DFT results

Q: What does DFT-r2SCAN give for GdNbO4 (gadolinium orthoniobate) (space group C2/c) (at 300 K)?
A: The force from third-order IFCs as % of that from second-order IFCs at classical thermal displacements is 14, the four-phonon scattering as a percentage of all scattering of heat-carrying phonons is 8 and the percentage contribution of tunneling to thermal conductivity is 8.

Task: estimate the r²SCAN+U result for La2Ni2O5 (space group P42/m) (at 600 K).
Answer: force from third-order IFCs as % of that from second-order IFCs at classical thermal displacements 21, four-phonon scattering as a percentage of all scattering of heat-carrying phonons 7 and percentage contribution of tunneling to thermal conductivity 9

Task: estimate the DFT-r2SCAN result for SnSi2S6 (space group C2/c) (at 600 K).
Answer: force from third-order IFCs as % of that from second-order IFCs at classical thermal displacements 23, four-phonon scattering as a percentage of all scattering of heat-carrying phonons 23 and percentage contribution of tunneling to thermal conductivity 16

Q: What does DFT-r2SCAN give for Ga2SiS (space group I-42d) (at 600 K)?
A: The force from third-order IFCs as % of that from second-order IFCs at classical thermal displacements is 24, the four-phonon scattering as a percentage of all scattering of heat-carrying phonons is 17 and the percentage contribution of tunneling to thermal conductivity is 4.

Task: estimate the DFT-r2SCAN result for NaNbSeS (space group P6_3mc) (at 600 K).
Answer: force from third-order IFCs as % of that from second-order IFCs at classical thermal displacements 22, four-phonon scattering as a percentage of all scattering of heat-carrying phonons 11 and percentage contribution of tunneling to thermal conductivity 3

Q: What does r²SCAN+rVV10 give for Bi2MnTe4 (manganese bismuth telluride) (space group R-3m) (at 300 K)?
A: The force from third-order IFCs as % of that from second-order IFCs at classical thermal displacements is 22, the four-phonon scattering as a percentage of all scattering of heat-carrying phonons is 9 and the percentage contribution of tunneling to thermal conductivity is 10.

Task: estimate the DFT-r2SCAN result for bismuth rhodium oxide (BiRh3O6) (space group Cmmm) (at 300 K).
Answer: force from third-order IFCs as % of that from second-order IFCs at classical thermal displacements 12, four-phonon scattering as a percentage of all scattering of heat-carrying phonons 10 and percentage contribution of tunneling to thermal conductivity 1

Q: What does DFT-r2SCAN give for rubidium gadolinium tungsten oxide (RbGdW2O8) (space group C2/c) (at 600 K)?
A: The force from third-order IFCs as % of that from second-order IFCs at classical thermal displacements is 21, the four-phonon scattering as a percentage of all scattering of heat-carrying phonons is 14 and the percentage contribution of tunneling to thermal conductivity is 27.